1. orthorhombic CaMgPd (space group #62): r2SCAN meta-GGA Mg–Pd nearest-neighbor distance 2.75 Å, Ca–Pd nearest-neighbor distance 3.10 Å
2. tetragonal Y₂Pt₃Al₄Si (space group #115): r2SCAN meta-GGA Pt–Al nearest-neighbor distance 2.42 Å, Al–Si nearest-neighbor distance 2.53 Å, Y–Al nearest-neighbor distance 3.17 Å